DFT results

Formula; Symmetry; Functional; Result
Ru3Ir; Pmm2, #25; DFT (PBEsol); "conventional cell volume 53.99 Å³; number of atoms in the cell 4; volume per atom 13.50 Å³"
Ag5In; P-62m; vdW-DF3-opt1; "volume of the conventional unit cell 105.6 Å³; number of atoms in the cell 6"
SnO2 (stannic oxide); P6322, #182; DFT (r2SCAN); "unit cell volume 291.3 Å³; number of formula units Z 4"
NbW6Al; R-3m, #166; DFT (r2SCAN); cell volume (hexagonal axes, Z = 3) 383.4 Å³
MgHgF4; C2/c, #15; r2SCAN+rVV10; "conventional cell volume 301.4 Å³; number of formula units Z 4"
UAuSn; P63/mmc, #194; DFT (r2SCAN); "unit-cell volume 132.3 Å³; number of atoms in the cell 6"
Rb3TaCO8; Cm, #8; DFT (r2SCAN); "unit-cell volume 452.8 Å³; number of atoms in the cell 26"
K2PtO3; P63/mcm, #193; DFT (r2SCAN); volume of the conventional unit cell (Z = 2) 176.9 Å³
SrSn4Se2S3; Immm, #71; r2SCAN+rVV10+SOC; "unit cell volume 520.8 Å³; number of formula units Z 2"
RbLi2H3; P-3m1, #164; MACE-MPA-0 (machine-learned potential); "unit cell volume (Z = 1) 78.81 Å³; volume per atom 13.13 Å³"
Zr6In2N; P4/mmm; DFT (r2SCAN); "volume of the unit cell 181.4 Å³; number of atoms in the cell 9"
vacancy-ordered double perovskite Rb2SeBr6; Fm-3m; DFT (r2SCAN); cell volume (36 atoms) 1199 Å³
MnSe (manganese(II) selenide); R-3m, #166; PBEsol+U; "unit cell volume (hexagonal axes) 120.1 Å³; number of atoms in the cell 6; volume per atom 20.02 Å³"
Mo5Al; C2/m; DFT (r2SCAN); unit cell volume (12 atoms) 185.6 Å³
Na2SiTeO6; R3; vdW-DF3-opt1; cell volume V (hexagonal axes, 30 atoms) 345.3 Å³
K2BeGeSe4; I-42m, #121; r2SCAN+rVV10; conventional cell volume (Z = 2) 390.1 Å³